Hg2Cd5Zn2Te3Se6 (C2) by r²SCAN+rVV10 => cell volume V 1037 Å³, number of atoms in the cell 36
InSbSe₂ (P4/mmm) by MACE-MPA-0 (machine-learned potential) => cell volume V (Z = 1) 105.5 Å³, volume per atom 26.37 Å³
Pt₂PbSn (Fdd2) by HSE06 => cell volume V 1349 Å³, number of atoms in the cell 64, volume per atom 21.08 Å³
Cu₅Si (Amm2) by PBEsol => cell volume V (Z = 2) 138.5 Å³
CoNiGe₄ (R3̄m) by LDA => cell volume V (hexagonal axes, 18 atoms) 258.2 Å³, volume per atom 14.34 Å³
Y₂ZnIn (Fm3̄m) by PBEsol => cell volume V 381.5 Å³, number of formula units Z 4
Ti2WVO8 (Cmmm) by WC (remark: not the ground state) => cell volume V 253.0 Å³, number of atoms in the cell 24
CaZnPN (P4/nmm) by HSE06 => cell volume V (Z = 2) 126.8 Å³
Au₂AgZn (R3̄m) by HSE06 => cell volume V (hexagonal axes) 203.6 Å³, number of atoms in the cell 12, volume per atom 16.97 Å³
Sn5GeSi5C (Cm) by r2SCAN => cell volume V 576.3 Å³, number of atoms in the cell 24
Cs3P7 (R3c) by r²SCAN+rVV10 => cell volume V (hexagonal axes, Z = 6) 2063 Å³
Ru3Zn2Ge (P2/m) by SevenNet-l3i5 (machine-learned potential) => cell volume V 84.80 Å³, number of atoms in the cell 6
Na₅CuO₄ (C2/m) by r²SCAN-L => cell volume V 275.9 Å³, number of formula units Z 2, volume per atom 13.80 Å³
Nb₇Cr (I4/mmm) by LDA => cell volume V 262.6 Å³, number of atoms in the cell 16
In₃GaS₄Te₂ (Cm) by SOGGA => cell volume V 557.9 Å³, number of atoms in the cell 20
ReFeB₈ (C2/m) by PBE => cell volume V 159.0 Å³, number of formula units Z 2